Calculated properties

silicon monoselenide (#36) by r2SCAN+D4 => unit cell volume 196.1 Å³, number of formula units Z 4